First-principles data

Within DFT-r2SCAN, BaNi4Si12 [Im-3] is found to have a states at the Fermi level per eV per atom of its element (Ba 5d) of 0.32, a states at the Fermi level per eV per atom of its element (Ni 3d) of 0.25 and a states at the Fermi level per eV per atom of its element (Si 3p) of 0.35.
Within DFT-r2SCAN, NbVCAs [P-3m1] is found to have a states at the Fermi level per eV per atom of its element (Nb 4d) of 0.59, a states at the Fermi level per eV per atom of its element (V 3d) of 0.95, a states at the Fermi level per eV per atom of its element (C 2p) of 0.077, a states at the Fermi level per eV per atom of its element (As 4s) of 0.016 and a states at the Fermi level per eV per atom of its element (As 4p) of 0.16.
CaIrBi2 [P4/nmm] was studied in r2SCAN+rVV10, where its states at the Fermi level per eV per atom of its element (Ca 3d) equals 0.27, its states at the Fermi level per eV per atom of its element (Ir 5d) equals 0.60, its states at the Fermi level per eV per atom of its element (Bi 6s) equals 0.026 and its states at the Fermi level per eV per atom of its element (Bi 6p) equals 0.39.
Within DFT-r2SCAN, ScNi15Al4 [P4/mmm] is found to have a states at the Fermi level per eV per atom of its element (Sc 3d) of 0.18, a states at the Fermi level per eV per atom of its element (Ni 3d) of 0.60 and a states at the Fermi level per eV per atom of its element (Al 3p) of 0.13.
Ag4Zn [C2/m] was studied in DFT-r2SCAN, where its states at the Fermi level per eV per atom of its element (Ag 4d) equals 0.037 and its states at the Fermi level per eV per atom of its element (Zn 3d) equals 0.005.
Within DFT-r2SCAN, Ga2Al [Cmmm] is found to have a states at the Fermi level per eV per atom of its element (Ga 4s) of 0.12, a states at the Fermi level per eV per atom of its element (Ga 4p) of 0.23 and a states at the Fermi level per eV per atom of its element (Al 3p) of 0.21.
Cu4In3Sn [Pmm2] was studied in DFT-r2SCAN, where its states at the Fermi level per eV per atom of its element (Cu 3d) equals 0.078, its states at the Fermi level per eV per atom of its element (In 5s) equals 0.11, its states at the Fermi level per eV per atom of its element (In 5p) equals 0.31, its states at the Fermi level per eV per atom of its element (Sn 5s) equals 0.081 and its states at the Fermi level per eV per atom of its element (Sn 5p) equals 0.39.
Within DFT-r2SCAN, V2RhPd [P4/mmm] is found to have a states at the Fermi level per eV per atom of its element (V 3d) of 0.92, a states at the Fermi level per eV per atom of its element (Rh 4d) of 0.29 and a states at the Fermi level per eV per atom of its element (Pd 4d) of 0.14.
Ba2PtAg3In4 [P-4m2] was studied in DFT-r2SCAN, where its states at the Fermi level per eV per atom of its element (Ba 5d) equals 0.62, its states at the Fermi level per eV per atom of its element (Pt 5d) equals 0.27, its states at the Fermi level per eV per atom of its element (Ag 4d) equals 0.066, its states at the Fermi level per eV per atom of its element (In 5s) equals 0.065 and its states at the Fermi level per eV per atom of its element (In 5p) equals 0.77.
Within DFT-r2SCAN, LaNi2RuB [P4/mmm] is found to have a states at the Fermi level per eV per atom of its element (La 5d) of 0.063, a states at the Fermi level per eV per atom of its element (La 4f) of 0.019, a states at the Fermi level per eV per atom of its element (Ni 3d) of 0.27, a states at the Fermi level per eV per atom of its element (Ru 4d) of 0.26 and a states at the Fermi level per eV per atom of its element (B 2p) of 0.21.
Nb6MoRu [Pm-3] was studied in DFT-r2SCAN, where its states at the Fermi level per eV per atom of its element (Nb 4d) equals 0.77, its states at the Fermi level per eV per atom of its element (Mo 4d) equals 1.00 and its states at the Fermi level per eV per atom of its element (Ru 4d) equals 0.45.
Within DFT-r2SCAN, Y6TeS12 [R-3] is found to have a states at the Fermi level per eV per atom of its element (Y 4d) of 0.031, a states at the Fermi level per eV per atom of its element (Te 5s) of 0.017, a states at the Fermi level per eV per atom of its element (Te 5p) of 0.005 and a states at the Fermi level per eV per atom of its element (S 3p) of 0.21.